Computed values

[DFT-r2SCAN] Ti3NiGa2C [Fd-3m]: unit-cell volume = 1462 Å³, number of formula units Z = 16, volume per atom = 13.05 Å³
[DFT-r2SCAN] B-type Eu2O3: volume of the unit cell (30 atoms) = 438.9 Å³
[r2SCAN+rVV10] CuRuTi [I4mm, #107]: unit-cell volume (Z = 2) = 82.16 Å³
[DFT-r2SCAN] GdNiO3 [Pnma, #62]: volume of the unit cell = 214.6 Å³, number of formula units Z = 4
[MACE-MPA-0 (machine-learned potential)] Mn2Pd3 [I4/mmm, #139] (remark: not the ground state): unit cell volume (10 atoms) = 153.3 Å³
[DFT (LDA)] MoO12Re3 [Cmmm, #65]: volume of the unit cell = 423.3 Å³, number of formula units Z = 2, volume per atom = 13.23 Å³
[DFT-PBE] Cu2O [Fm-3m, #225]: conventional cell volume = 138.4 Å³, number of atoms in the cell = 12
[DFT-PBEsol] Ba2C6CdPt [Fm-3m, #225]: volume of the conventional unit cell (40 atoms) = 645.8 Å³
[SevenNet-l3i5 (machine-learned potential)] MgO: cell volume V (Z = 4) = 77.02 Å³
[EAM (force field)] Mo2WAl [Imm2]: unit cell volume = 129.7 Å³, number of atoms in the cell = 8
[DFT-r2SCAN] Ca2Co3Cu3La3Li [C2, #5]: unit cell volume = 519.4 Å³, number of formula units Z = 2
[DFT-PBEsol] CrF6Pb [I4/m, #87]: volume of the conventional unit cell = 288.1 Å³, number of formula units Z = 2, volume per atom = 18.00 Å³
[DFT-r2SCAN] As3Sc4Se [Cmmm, #65]: volume of the unit cell (16 atoms) = 327.4 Å³, volume per atom = 20.46 Å³
[DFT-PBEsol] As7In8Sb [R3, #146]: unit cell volume (hexagonal axes) = 1251 Å³, number of formula units Z = 3
[MACE-MPA-0 (machine-learned potential)] CdPt2Sc [I-4m2, #119]: cell volume = 139.4 Å³, number of atoms in the cell = 8
[DFT-r2SCAN] Ge8PbSn3 [P3m1, #156]: volume of the unit cell (12 atoms) = 327.2 Å³, volume per atom = 27.27 Å³
[r2SCAN+rVV10] K3Se4V [P212121, #19]: cell volume = 988.8 Å³, number of formula units Z = 4, volume per atom = 30.90 Å³
[MACE-MPA-0 (machine-learned potential)] L12 Au3Pt: volume of the unit cell (4 atoms) = 69.66 Å³, volume per atom = 17.41 Å³
[r2SCAN+rVV10] Cl5GdK2 [Pnma, #62]: unit-cell volume = 838.7 Å³, number of atoms in the cell = 32, volume per atom = 26.21 Å³
[DFT-HSE06] Cd2SnGeP2As2 [C2]: unit cell volume = 405.7 Å³, number of atoms in the cell = 16
[HSE06+D3] CdAsO2F [P1]: volume of the unit cell (Z = 2) = 146.9 Å³
[DFT-HSE06] ZrSn2 [Fddd]: unit cell volume = 541.0 Å³, number of formula units Z = 8
[BLYP] MgS4W [P2/c, #13]: unit cell volume = 263.2 Å³, number of atoms in the cell = 12
[MACE-MPA-0 (machine-learned potential)] N2NbTa [P-6m2, #187]: conventional cell volume = 87.19 Å³, number of formula units Z = 2, volume per atom = 10.90 Å³